{"compound": "Sc4Co", "space_group": "I41/amd", "method": "DFT-r2SCAN", "interband ε2 (3 eV)": 14, "interband ε2 (5 eV)": 5.2}
{"compound": "Sc3Zr5N8", "space_group": "#166", "method": "DFT-r2SCAN", "interband ε2 (0.5 eV)": 28, "interband ε2 (0.75 eV)": 15, "interband ε2 (1 eV)": 5.4, "interband ε2 (1.25 eV)": 2.7, "interband ε2 (1.5 eV)": 1.5, "interband ε2 (2 eV)": 0.58}
{"compound": "MgAg4", "space_group": "#71", "method": "DFT-r2SCAN", "interband ε2 (3 eV)": 3.0, "interband ε2 (5 eV)": 3.4}
{"compound": "BaRhPdAs2", "space_group": "#119", "method": "DFT-r2SCAN", "interband ε2 (0.5 eV)": 36, "interband ε2 (0.75 eV)": 30, "interband ε2 (1 eV)": 17, "interband ε2 (1.25 eV)": 9.8, "interband ε2 (1.5 eV)": 6.5, "interband ε2 (2 eV)": 6.4}
{"compound": "TiNb2Rh3", "space_group": "#65", "method": "DFT-r2SCAN", "interband ε2 (0.5 eV)": 69, "interband ε2 (0.75 eV)": 63, "interband ε2 (1 eV)": 60, "interband ε2 (1.25 eV)": 33, "interband ε2 (1.5 eV)": 29, "interband ε2 (2 eV)": 29}
{"compound": "BaRu4Ge4", "space_group": "#87", "method": "DFT-r2SCAN", "interband ε2 (3 eV)": 16, "interband ε2 (5 eV)": 8.2}
{"compound": "Nb4CoNi", "space_group": "#124", "method": "DFT-r2SCAN", "interband ε2 (3 eV)": 20, "interband ε2 (5 eV)": 12}
{"compound": "BaGaAs", "space_group": "#12", "method": "r²SCAN+rVV10", "interband ε2 (3 eV)": 14, "interband ε2 (5 eV)": 8.7}
{"compound": "Ba2In7Si", "space_group": "#115", "method": "DFT-r2SCAN", "interband ε2 (0.5 eV)": 43, "interband ε2 (0.75 eV)": 35, "interband ε2 (1 eV)": 28, "interband ε2 (1.25 eV)": 29, "interband ε2 (1.5 eV)": 27, "interband ε2 (2 eV)": 23}
{"compound": "Sr2MgZn4Ge3", "space_group": "P-4m2", "method": "DFT-r2SCAN", "interband ε2 (3 eV)": 19, "interband ε2 (5 eV)": 5.8}
{"compound": "Ba2CuGa7", "space_group": "P4mm", "method": "DFT-r2SCAN", "interband ε2 (0.5 eV)": 66, "interband ε2 (0.75 eV)": 41, "interband ε2 (1 eV)": 23, "interband ε2 (1.25 eV)": 18, "interband ε2 (1.5 eV)": 20, "interband ε2 (2 eV)": 22}
{"compound": "Ta2Ni5", "space_group": "#72", "method": "DFT-r2SCAN", "interband ε2 (3 eV)": 21, "interband ε2 (5 eV)": 10}